Calculated properties

SrPd3Be (Pm-3m, #221) was studied in r2SCAN meta-GGA, where its crystallographic density Dx equals 8.00 g cm⁻³, its formation energy ΔEcp relative to the most competing phases equals 79 meV/atom and its electronic density of states at the Fermi level N(EF) equals 0.26 per eV per atom. Within GGA-PBEsol, Sc5FeGe2 (I4/mcm) is found to have a formation energy of -0.60 eV atom⁻¹.